{"formula": "SrZn2N2", "sg": "P-3m1", "xc": "r²SCAN", "unit cell volume (5 atoms) [Å³]": 67.10}
{"formula": "Al1 Pd1 Rh2", "sg": "I4/mmm", "xc": "r²SCAN", "unit cell volume [Å³]": 111.8, "number of atoms in the cell": 8}